## GaB$_2$N$_2$P (P3m1)
rVV10 results
volume of the unit cell: 132.6 Å³
number of atoms in the cell: 12
volume per atom: 11.05 Å³

## Co$_4$InGe$_6$ (I$\bar{4}$2m)
DFT-r2SCAN results
unit-cell volume (Z = 2): 327.6 Å³

## green phase BaSm$_2$CuO$_5$
DFT-HSE06 results
unit-cell volume: 519.1 Å³
number of atoms in the cell: 36
volume per atom: 14.42 Å³

## Ca2YRuO6 (P1)
DFT-r2SCAN results
unit cell volume (20 atoms): 253.4 Å³

## Bi7O5F11 (C2)
LAK results
unit-cell volume (Z = 2): 705.6 Å³

## Ti$_2$RuCu (P4/mmm)
DFT-PBEsol results
cell volume V: 56.15 Å³
number of atoms in the cell: 4
volume per atom: 14.04 Å³

## Föppl-structure LiO
PET-MAD-S 1.6+D3(BJ) (machine-learned potential) results
volume of the conventional unit cell (8 atoms): 61.43 Å³

## PdInO2 (P63/mmc)
optPBE-vdW results
conventional cell volume (8 atoms): 117.0 Å³

## ScNb$_2$MoC$_3$H (P4/mmm)
DFT-PBEsol results
unit-cell volume (Z = 1): 85.28 Å³
volume per atom: 10.66 Å³

## Ba2BN2Br (R-3m)
SG4 results
volume of the unit cell (hexagonal axes): 444.0 Å³
number of atoms in the cell: 18

## NaAg2ScCl6 (R-3)
DFT-r2SCAN results
cell volume V (hexagonal axes): 718.4 Å³
number of formula units Z: 3

## Tl$_8$Ru$_8$O$_{27}$ (C2)
r2SCAN+U results
conventional cell volume: 1058 Å³
number of formula units Z: 2
volume per atom: 12.30 Å³

## IrO₆Sr₃Zn (No. 167)
CHGNet 0.3.0 (machine-learned potential) results
unit cell volume (hexagonal axes, Z = 6): 924.3 Å³

## Ce$_3$NbO$_7$ (Cmcm)
r2SCAN+U results
unit cell volume: 651.6 Å³
number of formula units Z: 4

## MgSb$_2$S$_4$ (R$\bar{3}$m)
r2SCAN+rVV10 results
unit cell volume (hexagonal axes): 474.6 Å³
number of atoms in the cell: 21

## GaAlNAs (R3m)
DFT-PBE results
unit cell volume (hexagonal axes): 194.8 Å³
number of formula units Z: 3

## YMg$_4$Rh (Pmma)
DFT-r2SCAN results
cell volume V: 264.2 Å³
number of atoms in the cell: 12
volume per atom: 22.02 Å³

## Cs$_2$Li$_4$Br$_5$Cl (I$\bar{4}$2m)
DFT-HSE06 results
unit cell volume: 707.5 Å³
number of atoms in the cell: 24

## BaSr$_3$Pt$_2$I$_2$ (Pm)
DFT-HSE06 results
unit cell volume (8 atoms): 273.6 Å³
volume per atom: 34.21 Å³

## YScTa2Ir4SbP3 (Pm)
DFT-PBEsol results
cell volume: 219.9 Å³
number of atoms in the cell: 12

## SnGeSi$_6$ (I$\bar{4}$)
DFT-PBEsol results
cell volume: 349.9 Å³
number of formula units Z: 2

## Na2BrF (P4/mmm)
DFT-PBE results
cell volume V: 85.99 Å³
number of atoms in the cell: 4

## CaY$_{15}$In$_{15}$SiO$_{48}$ (P1)
DFT-r2SCAN results
unit-cell volume: 1019 Å³
number of formula units Z: 1

## Cs$_6$GaSb$_3$ (P2$_1$/m)
DFT-PBE results
unit cell volume: 939.6 Å³
number of formula units Z: 2

## Y$_6$P$_2$Se$_3$S (C2/m)
DFT-r2SCAN results
unit cell volume: 555.8 Å³
number of atoms in the cell: 24

## MgS$_2$O$_7$ (P$\bar{1}$)
DFT-r2SCAN results
unit cell volume: 270.0 Å³
number of formula units Z: 2

## Sc$_3$Ti$_3$W$_2$Zn$_4$ (I4/mmm)
DFT-r2SCAN results
volume of the unit cell: 411.6 Å³
number of formula units Z: 2

## Ta2W2MoN5 (C2)
DFT-PBEsol results
unit cell volume: 205.6 Å³
number of atoms in the cell: 20

## Y$_2$RuRh (P4/mmm)
DFT-r2SCAN results
volume of the conventional unit cell: 78.76 Å³
number of atoms in the cell: 4

## GaAl$_3$P$_2$As$_2$ (Amm2)
DFT-r2SCAN results
unit cell volume (16 atoms): 346.1 Å³

## Al₂GaInSb₄ (No. 16)
MACE-MPA-0 (machine-learned potential) results
conventional cell volume: 200.3 Å³
number of formula units Z: 1

## K2CdSnBr6 (R3)
DFT-r2SCAN results
volume of the unit cell (hexagonal axes): 1036 Å³
number of atoms in the cell: 30